Computed values

r2SCAN+rVV10 run on C15Bi2O15W3 (P-1, #2), at 1 GPa finished: maximum first-shell O–neighbour separation r_max = 1.151 Å
DFT (r2SCAN) run on AgTaO3 (C2/m, #12), -1.6% biaxial strain in the (010) plane finished: maximum first-shell O–neighbour separation r_max = 2.253 Å, ε_zz (z normal to the (010) plane) = 1.686 %